{"formula": "Y-Pd-Sn compound Y3Pd4Sn4", "sg": "Immm, no. 71", "xc": "DFT (r2SCAN)", "spectral width of the indefinite-permittivity range [eV]": 0.00, "mean imaginary part of the interband dielectric function from 800 to 2500 nm": 30}
{"formula": "Ti3Rh2Au", "sg": "P4/mmm", "xc": "DFT (r2SCAN)", "spectral width of the indefinite-permittivity range [eV]": 0.00, "mean imaginary part of the interband dielectric function from 800 to 2500 nm": 49}
{"formula": "strontium iron aluminum oxide (Sr2FeAlO6)", "sg": "P4/mmm, no. 123", "xc": "r2SCAN+U", "spectral width of the indefinite-permittivity range [eV]": 0.02, "mean imaginary part of the interband dielectric function from 800 to 2500 nm": 4.2}
{"formula": "In-Sn-Bi compound In5Sn2Bi", "sg": "Pbam, no. 55", "xc": "DFT (r2SCAN)", "spectral width of the indefinite-permittivity range [eV]": 0.00, "mean imaginary part of the interband dielectric function from 800 to 2500 nm": 80}
{"formula": "Ba-Au-Sn compound Ba2AuSn", "sg": "P4/mmm, no. 123", "xc": "DFT (r2SCAN)", "spectral width of the indefinite-permittivity range [eV]": 0.17, "mean imaginary part of the interband dielectric function from 800 to 2500 nm": 18}
{"formula": "Y-Pd-Cu compound Y3Pd5Cu2", "sg": "P4/mbm, no. 127", "xc": "DFT (r2SCAN)", "spectral width of the indefinite-permittivity range [eV]": 0.00, "mean imaginary part of the interband dielectric function from 800 to 2500 nm": 43}
{"formula": "Ca-Ag-Ga compound CaAg6Ga2", "sg": "P4/mmm, no. 123", "xc": "DFT (r2SCAN)", "spectral width of the indefinite-permittivity range [eV]": 0.00, "mean imaginary part of the interband dielectric function from 800 to 2500 nm": 48}
{"formula": "Sr-Cu compound SrCu11", "sg": "I4_1/amd, no. 141", "xc": "DFT (r2SCAN)", "spectral width of the indefinite-permittivity range [eV]": 0.00, "mean imaginary part of the interband dielectric function from 800 to 2500 nm": 45}
{"formula": "Ca-Ag-Zn compound Ca6Ag5Zn", "sg": "Cmmm, no. 65", "xc": "DFT (r2SCAN)", "spectral width of the indefinite-permittivity range [eV]": 0.00, "mean imaginary part of the interband dielectric function from 800 to 2500 nm": 5.7}
{"formula": "Ba-Cu-In compound Ba2Cu2In", "sg": "C2/c, no. 15", "xc": "DFT (r2SCAN)", "spectral width of the indefinite-permittivity range [eV]": 0.00, "mean imaginary part of the interband dielectric function from 800 to 2500 nm": 39}
{"formula": "Ca-Cu-Ag-Sn compound Ca2Cu3AgSn4", "sg": "P-4m2, no. 115", "xc": "DFT (r2SCAN)", "spectral width of the indefinite-permittivity range [eV]": 0.00, "mean imaginary part of the interband dielectric function from 800 to 2500 nm": 27}
{"formula": "lanthanum nickel tin nitride (LaNi2SnN)", "sg": "Cmcm, no. 63", "xc": "DFT (r2SCAN)", "spectral width of the indefinite-permittivity range [eV]": 0.00, "mean imaginary part of the interband dielectric function from 800 to 2500 nm": 30}
{"formula": "Ca2Ag3Zn4", "sg": "Fmmm", "xc": "DFT (r2SCAN)", "spectral width of the indefinite-permittivity range [eV]": 0.00, "mean imaginary part of the interband dielectric function from 800 to 2500 nm": 56}
{"formula": "Ca4La2As3O2", "sg": "I4/mmm, no. 139", "xc": "DFT (r2SCAN)", "spectral width of the indefinite-permittivity range [eV]": 0.39, "mean imaginary part of the interband dielectric function from 800 to 2500 nm": 1.5}
{"formula": "magnesium cobalt nickel carbide (MgCo2NiC)", "sg": "P4/mmm, no. 123", "xc": "DFT (r2SCAN)", "spectral width of the indefinite-permittivity range [eV]": 0.00, "mean imaginary part of the interband dielectric function from 800 to 2500 nm": 31}
{"formula": "Ca-Hf-Ir compound CaHf4Ir5", "sg": "P4/mmm, no. 123", "xc": "DFT (r2SCAN)", "spectral width of the indefinite-permittivity range [eV]": 0.00, "mean imaginary part of the interband dielectric function from 800 to 2500 nm": 41}